rVV10 gives AlBN$_{2}$ (space group No. 38) a cell volume V of 275.1 Å³ and a number of formula units Z of 6.
HSE gives Cu$_{21}$SiGe$_{2}$ (space group No. 71) a cell volume V of 584.9 Å³, a number of atoms in the cell of 48 and a volume per atom of 12.19 Å³.
r²SCAN predicts that Pt$_{2}$Ni$_{2}$SiGe$_{3}$ (space group No. 6) has a cell volume V of 117.2 Å³ and a number of formula units Z of 1.
r²SCAN predicts that Co$_{3}$Ga (space group No. 71) has a cell volume V of 92.16 Å³ and a number of atoms in the cell of 8.
PET-OMat-S (machine-learned potential) predicts that RuNi$_{3}$GeSi$_{3}$ (space group No. 6) has a cell volume V (Z = 1) of 103.4 Å³.
r²SCAN predicts that CaFe$_{5}$As$_{3}$ (space group No. 11) has a cell volume V (Z = 2) of 272.7 Å³.
optB86b-vdW gives Tl$_{2}$SnS$_{3}$ (space group No. 12) a cell volume V (Z = 4) of 656.2 Å³.
LDA gives SbVO4 (space group I41/a) a cell volume V (24 atoms) of 276.3 Å³.
GGA-PBE gives Zr$_{6}$FeZn$_{2}$ (space group No. 189) a cell volume V (Z = 1) of 178.0 Å³ and a volume per atom of 19.78 Å³.
r²SCAN predicts that Bi$_{3}$(TeO$_{6}$)(BO$_{3}$) (space group No. 173) has a cell volume V of 393.4 Å³ and a number of atoms in the cell of 28.
r²SCAN gives Ni$_{2}$Pd$_{3}$Cu$_{4}$ (space group No. 12) a cell volume V (Z = 2) of 225.7 Å³ and a volume per atom of 12.54 Å³.
revM06 predicts that MgHgS2 (space group P-4m2) has a cell volume V of 96.79 Å³ and a number of formula units Z of 1.
HSE predicts that BaZrSn2O7 (space group C2) has a cell volume V of 360.0 Å³, a number of atoms in the cell of 22 and a volume per atom of 16.37 Å³.
r2SCAN+rVV10 predicts that delafossite YCuO2 (space group R-3m) has a cell volume V (hexagonal axes, Z = 3) of 182.2 Å³.
GGA-PBEsol predicts that NaKCl$_{2}$ (space group No. 123) has a cell volume V (4 atoms) of 106.0 Å³ and a volume per atom of 26.49 Å³.
r2SCAN+rVV10+SOC gives Zn$_{4}$Te$_{3}$Se (space group No. 107) a cell volume V of 422.7 Å³ and a number of formula units Z of 2.
GGA-PBEsol predicts that Ti$_{3}$VC$_{2}$P$_{2}$ (space group No. 156) has a cell volume V (8 atoms) of 94.62 Å³.
r²SCAN predicts that ThZrMn$_{18}$Co$_{20}$ (space group No. 87) has a cell volume V of 976.8 Å³, a number of atoms in the cell of 80 and a volume per atom of 12.21 Å³.
GGA-PBEsol gives Cd2Hg2ZnS5 (space group Cm) a cell volume V (20 atoms) of 476.6 Å³.
HSE predicts that ScYSe$_{3}$ (space group No. 11) has a cell volume V of 270.3 Å³, a number of atoms in the cell of 10 and a volume per atom of 27.03 Å³.
r²SCAN predicts that Y$_{2}$FeNi (space group No. 123) has a cell volume V (Z = 1) of 79.85 Å³.
PBE0 gives NaSrHf7O16 (space group P1) a cell volume V of 312.5 Å³ and a number of atoms in the cell of 25.
rev-vdW-DF2 gives Tl$_{2}$As$_{2}$SnS$_{6}$ (space group No. 147) a cell volume V (Z = 1) of 288.0 Å³ and a volume per atom of 26.18 Å³.
r²SCAN gives V13S27 (space group P-1) a cell volume V (Z = 2) of 1542 Å³.